Simulation summary

Crystal  Symmetry  Functional  ΔEf [eV atom⁻¹]
BaHgIn3  I4mm, No. 107  r²SCAN+rVV10  -0.52
Sr2Mg7As6  R-3  r2SCAN  -1.00